Task: estimate the DFT-HSE06 result for a carbon–strontium defect pair (C_O–Sr_Zr) in monoclinic zirconium dioxide in P2_1/c (remark: the host may rearrange around C_O(+4)).
Answer: binding energy for C_O⁺⁴ + Sr_Zr⁻² ⇌ (C_O–Sr_Zr)⁺² (positive if bound) 2.30 eV

Task: estimate the PBE0 result for a titanium–hydrogen defect pair (Ti_Si–H_i) in β-silicon nitride.
Answer: binding energy for Ti_Si⁰ + H_i⁺¹ ⇌ (Ti_Si–H_i)⁺¹ (positive if bound) 0.06 eV, binding energy for Ti_Si⁻¹ + H_i⁺¹ ⇌ (Ti_Si–H_i)⁰ (positive if bound) 0.90 eV, binding energy for Ti_Si⁰ + H_i⁻¹ ⇌ (Ti_Si–H_i)⁻¹ (positive if bound) 0.96 eV and binding energy for Ti_Si⁻¹ + H_i⁻¹ ⇌ (Ti_Si–H_i)⁻² (positive if bound) -0.02 eV

Task: estimate the DFT-HSE06 result for an aluminum–aluminum defect pair (Al_Si–Al_Si) in 4H-silicon carbide.
Answer: binding energy for Al_Si⁰ + Al_Si⁰ ⇌ (Al_Si–Al_Si)⁰ (positive if bound) 0.12 eV, binding energy for Al_Si⁻¹ + Al_Si⁰ ⇌ (Al_Si–Al_Si)⁻¹ (positive if bound) 0.16 eV and binding energy for Al_Si⁻¹ + Al_Si⁻¹ ⇌ (Al_Si–Al_Si)⁻² (positive if bound) -0.49 eV

Task: estimate the DFT-r2SCAN result for a hafnium–lithium defect pair (Hf_Si–Li_i) in alpha-quartz silica.
Answer: binding energy for Hf_Si⁰ + Li_i⁺¹ ⇌ (Hf_Si–Li_i)⁺¹ (positive if bound) 0.10 eV

Q: What does DFT-HSE06 give for a titanium–yttrium defect pair (Ti_Hf–Y_Zr) in ordered Hf0.5Zr0.5O2 in Pc (an ordered alloy) (remark: the host may rearrange around Ti_Hf–Y_Zr(+1))?
A: The binding energy for Ti_Hf⁺¹ + Y_Zr⁰ ⇌ (Ti_Hf–Y_Zr)⁺¹ (positive if bound) is 0.35 eV.

Q: What does PBE0 give for a calcium–zinc defect pair (Ca_Al–Zn_Al) in sapphire (aluminum oxide)?
A: The binding energy for Ca_Al⁰ + Zn_Al⁰ ⇌ (Ca_Al–Zn_Al)⁰ (positive if bound) is 0.80 eV, the binding energy for Ca_Al⁻¹ + Zn_Al⁰ ⇌ (Ca_Al–Zn_Al)⁻¹ (positive if bound) is 0.48 eV and the binding energy for Ca_Al⁻¹ + Zn_Al⁻¹ ⇌ (Ca_Al–Zn_Al)⁻² (positive if bound) is -0.44 eV.

Q: What does DFT-HSE06 give for a magnesium–hydrogen defect pair (Mg_Zn–H_i) in zincite (zinc oxide)?
A: The binding energy for Fermi energy at the valence band edge (positive if bound) is 0.00 eV, the binding energy for Fermi energy at mid-gap (positive if bound) is 0.00 eV, the binding energy for Fermi energy at the conduction band edge (positive if bound) is 0.00 eV and the binding energy for neutral pair from neutral constituents (positive if bound) is 0.00 eV.